Computed values

Compound	Space group	Case	Method	Magnetic ions' share of the states at the poorer edge of the gap by DMFT, taken as 0 if there is no gap or a wide band sets it [%]
Al8Mn4Y	I4/mmm, tetragonal	double counting: fixed, kelvin: 600	r2SCAN+DMFT at 600 K with a fixed double counting	0.00